Calculated properties

| compound | symmetry | system | method | remark | mixing energy [meV/atom] | interaction parameter [eV per shared site] | density [g/cm³] |
|---|---|---|---|---|---|---|---|
| Ni0.125Cu0.875WO4 | P2/c | random alloy | r2SCAN+U | The cell didn't keep the structure that is given, since it was strained by 6%, so its values are those of a distorted form | 5.0 | 0.275 | 7.81 |